DFT results

CoTeO4 (P2_1/c)
functional: DFT (r2SCAN)
spin polarisation of the current along its most favourable direction: 0.00 %
maximum altermagnetic spin splitting: 0.00 eV
average altermagnetic spin splitting: 0.000 eV
energy gain of the most stable altermagnetic configuration over the lowest non-altermagnetic one: -9.2 meV per magnetic atom

YCrTeO6 (P-31c)
functional: DFT (r2SCAN)
remark: not an altermagnet
spin polarisation of the current along its most favourable direction: 0.00 %
maximum altermagnetic spin splitting: 0.00 eV
average altermagnetic spin splitting: 0.000 eV